First-principles data

[r2SCAN+U] K3YPu2O9 (C2): nearest-neighbour bond length d(Pu–O) = 1.94 Å, nearest-neighbour bond length d(Y–O) = 2.17 Å, nearest-neighbour bond length d(K–O) = 2.87 Å